formula; symmetry; functional; result
orthorhombic La₂SnSe₅; Pbam, No. 55; r²SCAN+rVV10; "sunlight absorbed by an opaque piece 67 %; daylight through a 10 nm film 50 %; width of hyperbolic range 0.00 eV; mean interband ε2 from 800 to 2500 nm 5.7"
rhombohedral SrAg₄As₂; R-3m, No. 166; r²SCAN; "sunlight absorbed by an opaque piece 57 %; daylight through a 10 nm film 22 %; width of hyperbolic range 0.00 eV; mean interband ε2 from 800 to 2500 nm 6.9"
tetragonal La₄YP₅; I4/m, No. 87; r²SCAN+rVV10; "sunlight absorbed by an opaque piece 66 %; daylight through a 10 nm film 47 %; width of hyperbolic range 0.00 eV; mean interband ε2 from 800 to 2500 nm 9.3"
monoclinic LaSb₂P; Pm, No. 6; r²SCAN+rVV10; "sunlight absorbed by an opaque piece 45 %; width of hyperbolic range 0.00 eV; mean interband ε2 from 800 to 2500 nm 36"
cubic AgIn₅O₈; F-43m, No. 216; r²SCAN; "sunlight absorbed by an opaque piece 88 %; daylight through a 10 nm film 93 %; mean interband ε2 from 800 to 2500 nm 1.4"
monoclinic TaP₂; C2/m, No. 12; r²SCAN; "sunlight absorbed by an opaque piece 55 %; daylight through a 10 nm film 24 %; width of hyperbolic range 0.00 eV; mean interband ε2 from 800 to 2500 nm 13"
tetragonal Ba₂Zn₃Sb₂O₂; I4/mmm, No. 139; r²SCAN; "sunlight absorbed by an opaque piece 67 %; daylight through a 10 nm film 49 %; width of hyperbolic range 0.00 eV; mean interband ε2 from 800 to 2500 nm 1.1"
monoclinic Ca₄SnBi₂; C2/m, No. 12; r²SCAN+rVV10; "sunlight absorbed by an opaque piece 53 %; daylight through a 10 nm film 35 %; width of hyperbolic range 1.15 eV; mean interband ε2 from 800 to 2500 nm 25"
orthorhombic BiZn₂IrO₈; Cmmm, No. 65; r²SCAN; "sunlight absorbed by an opaque piece 65 %; daylight through a 10 nm film 45 %; width of hyperbolic range 0.00 eV; mean interband ε2 from 800 to 2500 nm 10"